Calculated properties

Calculations on monoclinic Br8Cs2Pu3 (space group C2/m) with r2SCAN+rVV10 yield a states at Fermi level with spin-orbit coupling of 0.43 per eV per atom.